First-principles data

TaMnRu2 in P4/mmm
functional: PBEsol
cell volume V: 57.09 Å³
number of atoms in the cell: 4